compound  space group  functional  result
Sr2Cu2ZrSe5  No. 12  r²SCAN+rVV10  volume of the unit cell 460.0 Å³; number of formula units Z 2
Rb3BaAc2O6  No. 12  r2SCAN  unit-cell volume (Z = 2) 517.7 Å³
ScAuGe  P63mc  MACE-MPA-0 (machine-learned potential)  cell volume V (6 atoms) 113.2 Å³; volume per atom 18.86 Å³
La3AsS6  Cmc21  r²SCAN+rVV10  unit cell volume 1082 Å³; number of atoms in the cell 40; volume per atom 27.05 Å³
Mg2Zn2S3Se  P4/mmm  r2SCAN  unit cell volume 141.1 Å³; number of formula units Z 1
thortveitite-type In2Ge2O7  C2/m  HSE06  unit cell volume 285.7 Å³; number of formula units Z 2
HfZr3O8  C222  MACE-MPA-0 (machine-learned potential)  unit cell volume (24 atoms) 355.6 Å³
NbAuIn2  No. 123  OFR2  cell volume 75.72 Å³; number of formula units Z 1